DFT results

1. Cs2AlGaS4 (space group C2, #5): r2SCAN unit cell volume (16 atoms) 501.8 Å³
2. LaIrGaN (space group P4/nmm, #129): HSE06 volume of the unit cell (Z = 2) 139.7 Å³
3. CrHg3 (space group I4/mmm, #139): r2SCAN (remark: not the ground state) cell volume V 171.0 Å³, number of atoms in the cell 8, volume per atom 21.37 Å³
4. ZnCN2 (space group R-3m, #166): LAK unit-cell volume (hexagonal axes, Z = 3) 131.5 Å³, volume per atom 10.96 Å³
5. Cd3MgS3Te (space group P3m1, #156): PET-OMAD-S (machine-learned potential) volume of the unit cell (8 atoms) 210.7 Å³
6. CuMgO2 (space group P-6m2, #187): MACE-MPA-0 (machine-learned potential) unit cell volume (Z = 1) 44.74 Å³
7. Ti2MoB6 (space group P6/mmm): PBE volume of the unit cell 77.49 Å³, number of atoms in the cell 9
8. ordered AlP0.5Sb0.5 (space group R-3m, #166): PBEsol volume of the conventional unit cell (hexagonal axes, 12 atoms) 231.4 Å³
9. Nb2WGe6 (space group C222): mBEEF volume of the unit cell 276.3 Å³, number of formula units Z 2
10. Na2MoO4 (space group Fd-3m, #227): r2SCAN unit cell volume 745.4 Å³, number of formula units Z 8, volume per atom 13.31 Å³
11. CoPbGe2O7 (space group Cmcm, #63): PBE+U cell volume (44 atoms) 645.9 Å³
12. marcasite-type RuP2 (space group Pnnm, #58): r2SCAN+rVV10 cell volume (6 atoms) 86.94 Å³
13. Nb4W2CoAg (space group R-3m, #166): r2SCAN unit-cell volume (hexagonal axes) 398.6 Å³, number of atoms in the cell 24
14. rock-salt SnSe (space group Fm-3m): PBEsol unit-cell volume (8 atoms) 210.4 Å³, volume per atom 26.29 Å³
15. Mg2ZrCu (space group I4/mmm): PBEsol unit cell volume (16 atoms) 300.4 Å³
16. AgZnGaSe3 (space group Cm): r2SCAN unit cell volume 290.1 Å³, number of formula units Z 2, volume per atom 24.17 Å³